DFT results

SnVMoS6 (P3m1) | LDA (remark: another spin order may be lower) | magnetic moment per formula unit: 0.92 μB
HfMn2C2 (P-1, #2) | r²SCAN (remark: the magnetic order is undecided) | total spin moment: 4.79 μB per formula unit
MnFe3Co3Pt (Pmm2, #25) | BEEF-vdW (remark: another spin order may be lower) | total magnetic moment per formula unit: 16.71 μB
PbSn2O6 (P321, #150) | r²SCAN | net magnetic moment: 0.00 μB per formula unit
Ti4CoHg (P4/mmm, #123) | LDA | total magnetic moment: 0.00 μB/formula unit
Cs5Mn2O6 (C2/m) | r²SCAN | net moment per formula unit: 0.00 μB
Sn3Se2Br2 (P21/m) | r2SCAN+rVV10 | total magnetic moment per formula unit: 0.00 μB
PuO(CO3) (P6_3/mmc, #194) | r2SCAN+U | total magnetic moment: 0.00 μB/formula unit
magnesium metaborate (I422, #97) | r²SCAN | magnetic moment: 0.00 μB/formula unit
Cs2HfCl6 (Fm-3m) | PBE | magnetic moment per formula unit: 0.00 μB
Lu5Pd2Sb (I4/mcm, #140) | r²SCAN | total spin moment: 0.00 μB/formula unit
Co2PtNi (Cmmm, #65) | vdW-DF-C09 (remark: another spin order may be lower) | total magnetic moment per formula unit: 4.37 μB
RuCuAl3 (P3m1, #156) | r²SCAN | total magnetic moment: 0.00 μB per formula unit
Cu2MgNb2O8 (C2/m, #12) | r2SCAN+U | total spin moment per formula unit: 0.00 μB
CoSnWO6 (P-31c, #163) | r2SCAN+U+rVV10 | magnetic moment: 0.00 μB/formula unit
CsLiMnSe2 (I-4m2, #119) | r2SCAN+rVV10 | magnetic moment per formula unit: 0.00 μB